1. PdFeBi₂O₆ [P2₁/c]: r2SCAN+U energy above hull 84 meV/atom, density 9.01 g/cm³, formation energy with spin-orbit coupling -1.104 eV/atom
2. OsRbF₆ [R-3m]: RS-DDH largest spin moment on one atom 2.418 μB
3. Ga₂In₂AsP₃ [R3m], at 2 GPa: LAK calculated smallest direct gap 0.777 eV
4. Al₂NbHf₃ [P-3m1]: WC calculated band gap 0.00 eV
5. A15 wolfram: DFT (r2SCAN) mean linear thermal expansion at 300 K 4.3 ppm/K, mean linear thermal expansion from 300 to 1000 K 4.5 ppm/K, fully quasi harmonic thermal expansion at 300 K 4.4 ppm/K, mean Gruneisen parameter at 300 K 1.65, thermal pressure at 300 K 4.1 MPa/K, zero point swelling 0.16 % of volume; vs experimental value: W (bcc, Im-3m): linear thermal expansion coefficient 4.4 10⁻⁶/K (293 to 373 K), Grüneisen parameter 1.62
6. LaBi3Se6 [P21/m], Mg on La's site: hybrid DFT (HSE06) transition level above valence band (+1/-1) 0.44 eV, transition level below conduction band (+1/-1) 1.14 eV
7. ScY₃C₂Te₂ [P3m1]: optB88-vdW formation energy -1.01 eV per atom
8. GaK₂O₂F [P-3m1]: DFT (r2SCAN) (remark: doubtful) hole mass (harmonic mean over directions) 2.382 m_e
9. VTa₂Se₄S₂ [R3m]: hybrid DFT (HSE06) calculated band gap 0.00 eV
10. lithium hexafluorophosphate [R-3], holes in the valence band: HSE06+SOC (remark: The holes are so heavy that they may hop rather than move in bands, which the calculation assumes) Seebeck coefficient at 300 K (doping 1e+18 per cm³) 911 μV/K, Seebeck coefficient at 300 K (doping 1e+19 per cm³) 713 μV/K, Seebeck coefficient at 300 K (doping 1e+20 per cm³) 514 μV/K, Seebeck coefficient at 300 K (doping 1e+21 per cm³) 315 μV/K
11. C₁₃H₁₀N₄Te₅ [C2], +1.5% biaxial strain in the (010) plane: HSE06+D3 calculated smallest direct gap 2.087 eV
12. Nb₃MnSe₆ (0001) [P6₃22], terminated by a half-occupied layer of Mn, with 3 Se beneath: DFT (r2SCAN) outer atoms move out from slab middle (Mn) -0.40 Å
13. Sb8Se3 [C2/m], neutral Sb vacancy (site 3 of 4), 44-atom cell: BEEF-vdW density of states within about 0.4 eV of the Fermi level 0.235 states/eV per atom
14. In₂PtLa [Cmcm]: DFT (r2SCAN) states at the Fermi level 0.55 per eV per atom
15. AuYSi (11-20) [P6₃mc], 4.3 Å film: HISS+SOC calculated band gap 0.85 eV
16. RhZrAs [F-43m], carriers: holes: a thermal average over PBEsol's bands (fitted to HSE06's, with spin-orbit coupling) holes' conductivity mass on HSE06's bands 0.508 mₑ
17. IrCoZr₃ [C2/m]: DFT (r2SCAN) states at Fermi level with spin-orbit coupling 0.88 per eV per atom, cohesive energy with spin-orbit coupling 6.00 eV/atom
18. Sr5V3O12Br [P63/m]: DFT (r2SCAN) strongest infrared line 802 cm-1, strongest infrared line's intensity 6001 km/mol, total infrared intensity 12683 km/mol, highest polar longitudinal frequency 907 cm-1
19. MnCu7 [Fm-3m]: DFT (r2SCAN) interband ε2 (0.5 eV) 147, interband ε2 (0.75 eV) 70, interband ε2 (1 eV) 41, interband ε2 (1.25 eV) 24, interband ε2 (1.5 eV) 16, interband ε2 (2 eV) 15
20. Mg₂RuSc₂ [I4/mmm]: DFT (r2SCAN) density 3.855 g/cm³, mean distance to the nearest neighbour 2.887 Å, lattice constant a 3.242 Å, lattice constant c 19.63 Å, mean distance from the Mg site to its 14 nearest neighbours 3.341 Å
21. Nd4Cu2O7 [C2/m]: DFT (r2SCAN) distance to the next valence band 0.20 eV
22. Nb₂LiO₅ [P-1], no spin: hybrid DFT (HSE06) calculated least direct gap 0.58 eV, density 5.06 g/cm³
23. In₀.₃₁₂₅Ga₀.₆₈₇₅As₀.₂₅P₀.₇₅/AlₓGa₁₋ₓAs (x = 0.5625) interface, pseudomorphic on GaAs(001): HSE06+SOC electron barrier from the first layer into the second 0.221 eV, hole barrier from the first layer into the second 0.003 eV, calculated first layer's gap 1.732 eV, calculated second layer's gap 1.956 eV
24. In₂(C₂O₄)(SeO₃)₂·4H₂O [P-1]: r2SCAN+rVV10 elastic constant (C24) -3.7 GPa, elastic constant (C25) 1.7 GPa, elastic constant (C26) 5.6 GPa, elastic constant (C34) -17.9 GPa, elastic constant (C35) 1.1 GPa, elastic constant (C36) 4.1 GPa
25. UOs2Si2 [I4/mmm]: DFT (r2SCAN) density 13.44 g/cm³, energy above competing phases -87 meV/atom, cohesive energy 6.89 eV/atom, states at Fermi level 0.61 per eV per atom
26. L12 PtPd₃ [Pm-3m]: DFT (r2SCAN) colour CIELAB (L*) 88, colour CIELAB (a*) 1, colour CIELAB (b*) 3, colour CIELAB (C*) 3
27. monoclinic BaBiO₃(111) covered by rutile RuO₂(100): r2SCAN+rVV10 (remark: this method failed a lab check: work of separation) work of separation 1.53 J/m²
28. Ga₃PdPt₄Sr₂ [P-4m2], Zn atom occupying a Ga lattice site (8-fold site), 1 in 12: DFT (LDA) density of states within about 0.4 eV of the Fermi level 0.421 states/eV per atom
29. TaSe3 [P21/m], at 600 K: r2SCAN+rVV10 (remark: metallic, and in good metals electrons carry most of the heat; the lattice part leaves out scattering by electrons, so may be too high) lattice thermal conductivity 2.0 W/(m K), isotopically pure lattice thermal conductivity 2.0 W/(m K), lattice thermal conductivity in 100 nm grains 1.5 W/(m K), lattice thermal diffusivity 1.1 mm²/s, isochoric heat capacity 1.88 MJ/(m³ K), heat capacity weighted anharmonic linewidth percent of frequency 2.3
30. Sn₃AgPd₄Sr₂ [P-4m2]: DFT (r2SCAN) resistivity times mean free path along worst axis 26.6 ×10⁻¹⁶ Ω m²
31. sodium tetrachlorocobaltate(II) [Pnma]: r2SCAN+U highest phonon frequency 339 cm-1, highest longitudinal phonon frequency at gamma 339 cm-1, mean phonon frequency 155 cm-1, Debye temperature of the mean phonon frequency 298 K, widest phonon gap 50 cm-1, zero point energy 28.9 meV/atom
32. X₁-La₂SiO₅(10-1) covered by tetragonal Ta₂Ni(101): r2SCAN+rVV10 shortest distance across 2.01 Å, interface dipole 1.80 eV